Calculated properties

Calculations on orthorhombic La2GaSi3 in Imm2 with r2SCAN meta-GGA yield a lanthanum 5d occupation number per atom of 2.2, a barycentre of the filled part of the La 5d band referenced to the Fermi energy of -2.61 eV, a lanthanum 4f occupation number per atom of 0.2, a barycentre of the filled part of the La 4f band referenced to the Fermi energy of -1.80 eV, a gallium 4s occupation number per atom of 1.0 and a barycentre of the filled part of the Ga 4s band referenced to the Fermi energy of -7.59 eV.
With r2SCAN meta-GGA, we obtain for tetragonal Mg4CdS5 in I4/m a net magnetic moment μ of 0.0 μB per atom.
With r2SCAN+U+rVV10, we obtain for monoclinic TlCa2MnCl8 in P2/m a net magnetic moment μ of 0.0 μB per atom.
With r2SCAN meta-GGA, we obtain for orthorhombic Y2PdGe3 in Fmmm a minimum Pd–Ge interatomic distance of 2.39 Å and a minimum Y–Ge interatomic distance of 3.15 Å.
Calculations on monoclinic NdCrOS2 in C2/m (at 300 K) with r2SCAN meta-GGA yield an upper cut-off frequency enclosing 50% of the integrated spectral thermal conductivity κ(ω) of 65 1/cm and an upper cut-off frequency enclosing 90% of the integrated spectral thermal conductivity κ(ω) of 208 1/cm.
With r2SCAN meta-GGA, we obtain for SrIn6Sn2 in P-3m1 a Bader partial charge averaged over Sr sites of 1.36 e, a Bader partial charge averaged over In sites of -0.05 e and a Bader partial charge averaged over Sn sites of -0.53 e.
With r2SCAN meta-GGA, we obtain for Y2AuSi in Amm2 an optical reflectivity R at 450 nm of 47 %, an optical reflectivity R at 550 nm of 48 %, an optical reflectivity R at 633 nm of 51 % and an optical reflectivity R at 650 nm of 50 %.
With LDA+U, we obtain for ScCr2AlO6 in R3 (+1.6% uniaxial strain along [0001]) an average volume per atom of 10 Å^3/atom.
Calculations on orthorhombic Ca2Cu2Si3 in Cmcm with r2SCAN meta-GGA yield a single-crystal elastic constant C11 of 153 GPa, a single-crystal elastic constant C12 of 35.8 GPa, a single-crystal elastic constant C13 of 43.0 GPa, a single-crystal elastic constant C22 of 173 GPa, a single-crystal elastic constant C23 of 42.2 GPa and a single-crystal elastic constant C33 of 179 GPa.
Calculations on rhombohedral potassium iodate in R3c with r2SCAN meta-GGA yield a conduction-band effective mass of 0.65 mₑ.
With PBEsol+DMFT, we obtain for trigonal NiPtSb2 in P-3m1 a max. long-lived d moment (PM state) of 0.070 μB, a max. d-shell μ_inst of 0.964 μB and a quasiparticle mass enhancement 1/Z of 1.145.
Calculations on I4/mmm Bi2O2Te(103) on R-3 Ba2BiSbO6(11-20) with r2SCAN+rVV10 with HSE06 band edges yield a valence band lineup (Bi2O2Te measured from Ba2BiSbO6) of 1.63 eV and a conduction band lineup (Bi2O2Te measured from Ba2BiSbO6) of -0.873 eV.
With OFR2, we obtain for GaGeSi6 in R3 a theoretical VBM–CBM gap of 0.0 eV.
Calculations on orthorhombic LaYPd4Ga2 in Pmc21 with r2SCAN meta-GGA yield a g(EF) of 0.41 per eV per atom.
Calculations on hole transport in monoclinic AgGaOS in P21/c with r2SCAN + SOC (remark: The undoped crystal's own electrons and holes change the coefficient by 10 μV/K or more up to 10¹⁸ per cm³ at 900 K, and the second set's often at heavier doping and lower temperature too. Those values hang on the gap, and on giving electrons and holes the same relaxation time. r2SCAN usually makes a gap too narrow. HSE06 gives these bands a gap of 1.91 eV) yield a maximum power factor per unit relaxation time (PF/τ) at 300 K of 30 ×10¹⁰ W/(m K² s), a maximum power factor per unit relaxation time (PF/τ) at 600 K of 49 ×10¹⁰ W/(m K² s) and a maximum power factor per unit relaxation time (PF/τ) at 900 K of 59 ×10¹⁰ W/(m K² s).
With r2SCAN+U, we obtain for monoclinic Ba4NiTa10O30 in C2 a net magnetic moment μ of 0.0 μB per atom.